G0W0@HSE06 with spin-orbit coupling predicts that rhombohedral Sb2Se3 in R-3m (start: HSE06) has a classification margin from one-shot GW of 0.07 eV and an E_inv (G0W0, negative for inverted bands) of 0.07 eV.